GeSbTe3 (R-3); HSE06 + spin-orbit coupling; undoped conductivity over relaxation time (a, 300 K) 0.0016 ×10¹⁸ per Ω m s; undoped conductivity over relaxation time (a, 600 K) 0.14 ×10¹⁸ per Ω m s; undoped conductivity over relaxation time (a, 900 K) 0.79 ×10¹⁸ per Ω m s; undoped conductivity over relaxation time (c, 300 K) 0.00087 ×10¹⁸ per Ω m s; undoped conductivity over relaxation time (c, 600 K) 0.062 ×10¹⁸ per Ω m s; undoped conductivity over relaxation time (c, 900 K) 0.35 ×10¹⁸ per Ω m s
tantalum ruthenium phosphide (TaRuP) (#62); r²SCAN + spin-orbit coupling (remark: The undoped crystal's own electrons and holes change the coefficient by 10 μV/K or more up to 10²¹ per cm³ at 300 K, up to 10²¹ at 600 K and up to 10²¹ at 900 K, and the second set's often at heavier doping and lower temperature too. Those values, of which some even have their sign reversed, hang on the overlap, and on giving electrons and holes the same relaxation time. r2SCAN can close a real gap. HSE06 gives these bands no gap); undoped conductivity over relaxation time (a, 300 K) 96 ×10¹⁸ per Ω m s; undoped conductivity over relaxation time (a, 600 K) 95 ×10¹⁸ per Ω m s; undoped conductivity over relaxation time (a, 900 K) 94 ×10¹⁸ per Ω m s; undoped conductivity over relaxation time (b, 300 K) 91 ×10¹⁸ per Ω m s; undoped conductivity over relaxation time (b, 600 K) 92 ×10¹⁸ per Ω m s; undoped conductivity over relaxation time (b, 900 K) 95 ×10¹⁸ per Ω m s
As$_{4}$CdGa$_{4}$Se (#160); HSE06 + spin-orbit coupling; undoped conductivity over relaxation time (600 K) 0.00010 ×10¹⁸ per Ω m s; undoped conductivity over relaxation time (900 K) 0.0058 ×10¹⁸ per Ω m s
strontium scandium tantalum sulfide (Sr$_{2}$ScTaS$_{6}$) (#14); r²SCAN + spin-orbit coupling (remark: The undoped crystal's own electrons and holes change the coefficient by 10 μV/K or more up to 10¹⁸ per cm³ at 900 K, and the second set's often at heavier doping and lower temperature too. Those values hang on the gap, and on giving electrons and holes the same relaxation time. r2SCAN usually makes a gap too narrow. HSE06 gives these bands a gap of 1.62 eV); undoped conductivity over relaxation time (600 K) 9.2e-05 ×10¹⁸ per Ω m s; undoped conductivity over relaxation time (900 K) 0.0085 ×10¹⁸ per Ω m s
AuITe (#14); HSE06 + spin-orbit coupling; undoped conductivity over relaxation time (best conducting, 600 K) 0.00029 ×10¹⁸ per Ω m s; undoped conductivity over relaxation time (best conducting, 900 K) 0.018 ×10¹⁸ per Ω m s; undoped conductivity over relaxation time (second, 600 K) 0.00020 ×10¹⁸ per Ω m s; undoped conductivity over relaxation time (second, 900 K) 0.013 ×10¹⁸ per Ω m s; undoped conductivity over relaxation time (third, 600 K) 6.7e-05 ×10¹⁸ per Ω m s; undoped conductivity over relaxation time (third, 900 K) 0.0054 ×10¹⁸ per Ω m s
strontium magnesium chromium nitride (SrMg$_{2}$CrN$_{4}$) (#31); r²SCAN + spin-orbit coupling; undoped conductivity over relaxation time (a, 900 K) 0.00016 ×10¹⁸ per Ω m s; undoped conductivity over relaxation time (b, 900 K) 9e-05 ×10¹⁸ per Ω m s; undoped conductivity over relaxation time (c, 900 K) 0.00015 ×10¹⁸ per Ω m s
Cd$_{2}$PSb$_{3}$Sn$_{2}$ (#5); r²SCAN + spin-orbit coupling (remark: The undoped crystal's own electrons and holes change the coefficient by 10 μV/K or more up to 10¹⁸ per cm³ at 300 K, up to 10¹⁹ at 600 K and up to 10²⁰ at 900 K, and the second set's often at heavier doping and lower temperature too. Those values, of which some even have their sign reversed, hang on the gap, and on giving electrons and holes the same relaxation time. r2SCAN usually makes a gap too narrow. HSE06 gives these bands a gap of 0.26 eV); undoped conductivity over relaxation time (best conducting, 300 K) 0.32 ×10¹⁸ per Ω m s; undoped conductivity over relaxation time (best conducting, 600 K) 1.1 ×10¹⁸ per Ω m s; undoped conductivity over relaxation time (best conducting, 900 K) 2.2 ×10¹⁸ per Ω m s; undoped conductivity over relaxation time (second, 300 K) 0.21 ×10¹⁸ per Ω m s; undoped conductivity over relaxation time (second, 600 K) 0.74 ×10¹⁸ per Ω m s; undoped conductivity over relaxation time (second, 900 K) 1.6 ×10¹⁸ per Ω m s
As$_{4}$Se$_{3}$ (#166); r²SCAN + spin-orbit coupling (remark: The undoped crystal's own electrons and holes change the coefficient by 10 μV/K or more up to 10¹⁹ per cm³ at 300 K, up to 10²⁰ at 600 K and up to 10²⁰ at 900 K, and the second set's often at heavier doping and lower temperature too. Those values, of which some even have their sign reversed, hang on the gap, and on giving electrons and holes the same relaxation time. r2SCAN usually makes a gap too narrow. HSE06 gives these bands a gap of 0.14 eV); undoped conductivity over relaxation time (a, 300 K) 1.4 ×10¹⁸ per Ω m s; undoped conductivity over relaxation time (a, 600 K) 7.5 ×10¹⁸ per Ω m s; undoped conductivity over relaxation time (a, 900 K) 16 ×10¹⁸ per Ω m s; undoped conductivity over relaxation time (c, 300 K) 1.5 ×10¹⁸ per Ω m s; undoped conductivity over relaxation time (c, 600 K) 5.9 ×10¹⁸ per Ω m s; undoped conductivity over relaxation time (c, 900 K) 11 ×10¹⁸ per Ω m s